Computed values

Compound	Symmetry	Method	Remark	Result
monoclinic LaGeNbSe5	P21	r2SCAN+rVV10	-	volume of the conventional unit cell (Z = 4) 816.3 Å³; volume per atom 25.51 Å³
rhombohedral Ca15MgIn31AlO64	R3m	r²SCAN	-	volume of the conventional unit cell (hexagonal axes) 4724 Å³; number of atoms in the cell 336
monoclinic cobalt platinum silicide (CoPtSi2)	Pm	PET-OMat-S (machine-learned potential)	-	volume of the conventional unit cell (Z = 4) 216.3 Å³; volume per atom 13.52 Å³
rhombohedral lithium scandium selenide (LiScSe2)	R-3m	r²SCAN	-	volume of the conventional unit cell (hexagonal axes, Z = 3) 247.6 Å³
Na3CaY3O7	R3	HSE	-	volume of the conventional unit cell (hexagonal axes) 565.7 Å³; number of formula units Z 3
C14H8Br2S2	C2/c	r2SCAN+rVV10	-	volume of the conventional unit cell (Z = 4) 1239 Å³; volume per atom 11.91 Å³
tetragonal lead tin sulfide (Pb3SnS4)	P4/mmm	MACE-MPA-0 (machine-learned potential)	-	volume of the conventional unit cell 213.6 Å³; number of formula units Z 1; volume per atom 26.70 Å³
orthorhombic cesium copper chloride (Cs6Cu3Cl10)	Fmmm	r2SCAN+rVV10	-	volume of the conventional unit cell 2504 Å³; number of formula units Z 4
triclinic magnesium zinc tin antimonide (Mg5ZnSn6Sb12)	P1	r²SCAN	-	volume of the conventional unit cell 821.3 Å³; number of atoms in the cell 24
cubic rubidium telluride (Rb2Te)	Fm-3m	DFT-LDA	-	volume of the conventional unit cell (12 atoms) 567.2 Å³
monoclinic OH2I2	Cm	r2SCAN+D4	-	volume of the conventional unit cell 263.0 Å³; number of formula units Z 2; volume per atom 26.30 Å³
YPd2Ag4	I4/mmm	GGA-PBEsol	-	volume of the conventional unit cell (14 atoms) 248.6 Å³
cubic intermetallic CaIn3	Pm-3m	HSE	-	volume of the conventional unit cell (4 atoms) 104.6 Å³
tetragonal In2AsN	P4/mmm	GGA-PBEsol	-	volume of the conventional unit cell 71.95 Å³; number of formula units Z 1; volume per atom 17.99 Å³
L12 TaRh3	Pm-3m	PET-OMat-S (machine-learned potential)	-	volume of the conventional unit cell (4 atoms) 58.99 Å³
orthorhombic Yb2Ni4As3P	Amm2	GGA-PBEsol	doubtful: it relaxed to a cell whose proportions differ from the given one's by over 8%	volume of the conventional unit cell (20 atoms) 300.1 Å³
monoclinic titanium nitride (Ti3N2)	C2/m	r²SCAN	-	volume of the conventional unit cell 225.4 Å³; number of formula units Z 4; volume per atom 11.27 Å³
tetragonal intermetallic TiMnIrNi	P42/mmc	GGA-PBEsol	doubtful: it relaxed to a cell whose proportions differ from the given one's by over 8%	volume of the conventional unit cell (8 atoms) 101.5 Å³
trigonal barium indium arsenide (BaInAs)	P3m1	DFT-LDA	-	volume of the conventional unit cell 91.89 Å³; number of formula units Z 1
tetragonal Cs2IrBr4Cl2	I4/mmm	r2SCAN+rVV10	-	volume of the conventional unit cell 565.9 Å³; number of formula units Z 2
orthorhombic BaTiO(TeO3)2	Ama2	r2SCAN+rVV10	-	volume of the conventional unit cell (Z = 4) 646.4 Å³
orthorhombic NaNH2	Pmmn	r2SCAN+D3	-	volume of the conventional unit cell (8 atoms) 83.20 Å³; volume per atom 10.40 Å³
rhombohedral Al4NPSb2	R3m	GGA-PBEsol	-	volume of the conventional unit cell (hexagonal axes, Z = 3) 519.9 Å³; volume per atom 21.66 Å³
orthorhombic intermetallic Nb4Co2Ag	Cmmm	GGA-PBEsol	-	volume of the conventional unit cell 211.8 Å³; number of formula units Z 2
rhombohedral Ba2AgO2F	R-3m	HSE	-	volume of the conventional unit cell (hexagonal axes) 411.2 Å³; number of atoms in the cell 18
Cs2ZrCl4Br2	C2/m	PET-OMAD-S (machine-learned potential)	-	volume of the conventional unit cell (Z = 2) 571.2 Å³
rhombohedral titanium vanadium carbide (TiVC2)	R-3m	r²SCAN	-	volume of the conventional unit cell (hexagonal axes) 113.6 Å³; number of atoms in the cell 12
half-Heusler ScPdSb	F-43m	optB86b-vdW	-	volume of the conventional unit cell (Z = 4) 253.8 Å³
tetragonal barium ruthenium phosphide (BaRuP)	P4/nmm	GGA-PBEsol	-	volume of the conventional unit cell (6 atoms) 157.3 Å³
orthorhombic PbSi3Ge2Sn2	Fmm2	GGA-PBEsol	-	volume of the conventional unit cell 837.2 Å³; number of atoms in the cell 32; volume per atom 26.16 Å³
hexagonal intermetallic Re6IrPt	P-6m2	r²SCAN	-	volume of the conventional unit cell (Z = 1) 116.7 Å³
cubic intermetallic ZrIr	Pm-3m	RPBE	-	volume of the conventional unit cell (2 atoms) 36.72 Å³